Tl2MgNiAl14F48 in R3m; r²SCAN; conventional cell volume (hexagonal axes): 2772 Å³; number of atoms in the cell: 198
orthorhombic BiIrSe in Pca21, No. 29; r²SCAN; conventional cell volume: 255.7 Å³; number of formula units Z: 4
ZnO; rigid-ion Morse (force field); conventional cell volume (Z = 2): 46.52 Å³
cubic Mn3Al in Fm-3m, No. 225; r²SCAN; conventional cell volume (16 atoms): 235.2 Å³
rhombohedral Sc4Te2Se in R-3m, No. 166; PET-OMAD-S (machine-learned potential); conventional cell volume (hexagonal axes): 492.2 Å³; number of atoms in the cell: 21
rhombohedral PtAu in R-3m, No. 166; r2SCAN+rVV10; conventional cell volume (hexagonal axes): 96.40 Å³; number of atoms in the cell: 6
orthorhombic InGa2Al2N5 in Imm2, No. 44; r²SCAN; conventional cell volume: 234.0 Å³; number of formula units Z: 2; volume per atom: 11.70 Å³
rock-salt TiC in Fm-3m; r²SCAN; conventional cell volume (Z = 4): 81.06 Å³
orthorhombic As2Se3 in Cmcm, No. 63; r²SCAN; conventional cell volume: 578.0 Å³; number of formula units Z: 4
MnCu2 in Pmma; r²SCAN; conventional cell volume: 298.3 Å³; number of formula units Z: 8
tetragonal MgTiGa2 in P4/mmm, No. 123; PET-MAD-S 1.6 (machine-learned potential); conventional cell volume: 65.36 Å³; number of atoms in the cell: 4
tetragonal RbCd2AsS in I-4m2, No. 119; PET-OMAD-S (machine-learned potential); conventional cell volume: 313.2 Å³; number of formula units Z: 2
monoclinic Ti2Mo3Al5 in C2/m, No. 12; r²SCAN; conventional cell volume (120 atoms): 1840 Å³
monoclinic Al2B4AsP5 in Cm, No. 8; GGA-PBEsol (remark: doubtful: it relaxed to a cell whose proportions differ from the given one's by over 8%); conventional cell volume: 350.8 Å³; number of atoms in the cell: 24; volume per atom: 14.62 Å³
monoclinic K2Se5 in C2/m, No. 12; GGA-PBEsol; conventional cell volume (14 atoms): 387.8 Å³
trigonal BaVAsO6 in P312, No. 149; PET-OMAD-S (machine-learned potential); conventional cell volume (9 atoms): 124.1 Å³